DFT results

Pt4GaSn (P4/mmm) | HSE06 | cell volume (6 atoms) 106.8 Å³
Pd3Pt4Zn (C2/m) | r²SCAN | cell volume 238.4 Å³ | number of formula units Z 2 | volume per atom 14.90 Å³